Calculated properties

We ran GGA-PBEsol on intermetallic Ru9Pt (P-6m2) and found that its unit-cell volume (Z = 1) is 134.8 Å³. We ran PET-OMat-S (machine-learned potential) on YInGa2N4 (yttrium indium gallium nitride) (P3m1) and found that its unit cell volume is 115.9 Å³ and its number of formula units Z is 1. We ran vdW-DF-cx on MgGeO2 (P4mm) and found that its unit-cell volume (4 atoms) is 59.92 Å³. When MgAl4SiP6 (P-42_1m) is calculated with r²SCAN, the unit cell volume is 493.9 Å³, the number of atoms in the cell is 24 and the volume per atom is 20.58 Å³. We ran PET-OMat-S (machine-learned potential) on NaLaSn2S6 (sodium lanthanum tin sulfide) (P4/mmm) and found that its volume of the unit cell (Z = 1) is 252.7 Å³. When LaYCu2Si2 (lanthanum yttrium copper silicide) (P-3m1) is calculated with GGA-PBEsol, the unit cell volume is 115.6 Å³ and the number of atoms in the cell is 6. When Zr2TiGe6 (zirconium titanium germanide) (Cmcm) is calculated with r²SCAN, the conventional cell volume is 631.4 Å³, the number of formula units Z is 4 and the volume per atom is 17.54 Å³. When Li8Fe7CoAs8 (lithium iron cobalt arsenide) (P-4m2) is calculated with r²SCAN, the cell volume V (24 atoms) is 374.2 Å³ and the volume per atom is 15.59 Å³. We ran r²SCAN on In2AsP (P4/mmm) and found that its unit-cell volume is 87.46 Å³ and its number of atoms in the cell is 4. We ran SevenNet-0 (machine-learned potential) on Y8Bi2Te3S3 (C2/m) and found that its volume of the unit cell is 869.5 Å³ and its number of formula units Z is 2. We ran GGA-PBEsol on β-bismuth niobate and found that its cell volume is 322.9 Å³ and its number of formula units Z is 4. When wurtzite MgO (P63mc) is calculated with GGA-PBE, the unit cell volume (4 atoms) is 48.79 Å³. We ran r2SCAN+rVV10 on Rb2CaS2 (rubidium calcium sulfide) (Ibam) and found that its volume of the conventional unit cell (Z = 4) is 679.6 Å³. We ran r2SCAN+U on KCr3O8 (potassium chromium oxide) (C2/m) and found that its volume of the unit cell (24 atoms) is 355.4 Å³ and its volume per atom is 14.81 Å³. We ran DFT-LDA on intermetallic CuAu2BiIn (P3m1) and found that its unit cell volume is 100.7 Å³, its number of atoms in the cell is 5 and its volume per atom is 20.13 Å³. When Zr4CO3 (Pm-3m) is calculated with HISS+SOC, the unit cell volume (Z = 1) is 95.82 Å³. When AgGaSi5 (P4/mmm) is calculated with HSE, the unit-cell volume is 117.7 Å³ and the number of formula units Z is 1. When InPF6 (R-3) is calculated with r²SCAN, the volume of the conventional unit cell (hexagonal axes, Z = 3) is 346.3 Å³. We ran vdW-DF2 on K2Mn(SO4)2·2H2O (P-1) and found that its conventional cell volume (Z = 2) is 473.5 Å³. We ran r2SCAN+rVV10 on ZrWS3Te (P3m1) and found that its unit cell volume (Z = 1) is 132.9 Å³. We ran HSE on Na2TiN2 (sodium titanium nitride) (P-3m1) and found that its cell volume is 74.97 Å³, its number of atoms in the cell is 5 and its volume per atom is 14.99 Å³. When CuAg (P4/nmm) is calculated with vdW-DF3-opt1, the unit cell volume (4 atoms) is 56.61 Å³. We ran GGA-PBEsol on VNbO5 (vanadium niobium oxide) (P2/m) and found that its cell volume V (14 atoms) is 218.0 Å³ and its volume per atom is 15.57 Å³. We ran SevenNet-0 (machine-learned potential) on BaSrZr2O6 (Amm2) and found that its conventional cell volume is 302.5 Å³ and its number of formula units Z is 2. When Ca3ZnAl3Ge2 (P-62m) is calculated with r2SCAN+SOC, the unit cell volume is 187.1 Å³ and the number of formula units Z is 1. We ran r2SCAN+rVV10 on Zr3S5Se (R3) and found that its volume of the unit cell (hexagonal axes, 27 atoms) is 631.0 Å³. We ran r²SCAN on Ti2CoIrAs2 (titanium cobalt iridium arsenide) (P-4m2) and found that its volume of the unit cell is 94.85 Å³ and its number of atoms in the cell is 6. When Ga4SbAs3 (P-43m) is calculated with PBE+D3, the unit cell volume is 200.1 Å³ and the number of formula units Z is 1. We ran r²SCAN on Sr2HgF6 (strontium mercury fluoride) (Immm) and found that its unit cell volume (18 atoms) is 279.4 Å³. When h-TiAl2 is calculated with EAM (force field), the unit cell volume (Z = 4) is 205.5 Å³. We ran r²SCAN on LaY3Al8 (P3m1) and found that its cell volume (12 atoms) is 249.7 Å³. We ran GGA-PBEsol on SnPtGe (tin platinum germanide) (F-43m) and found that its volume of the conventional unit cell is 243.4 Å³ and its number of atoms in the cell is 12.